First-principles data

Q: What does r²SCAN give for monoclinic Na$_2$Mn$_2$GaTe$_5$ [C2, No. 5]?
A: The volume is 32.2 Å^3/atom.

Task: estimate the HSE06 result for the (001) surface of BaSrHf2O6 [I-42m] (ending in BaSrO2 over Hf2O4, from the bulk band edges).
Answer: surface electron affinity -0.68 eV

Q: What does r²SCAN give for FeSi-type cobalt monogermanide?
A: The formation energy from the elements is -0.02 eV per atom.

Task: estimate the r²SCAN result for hexagonal Y$_2$OsGa$_3$ [P6$_3$/mmc, No. 194].
Answer: volume 18.5 Å^3/atom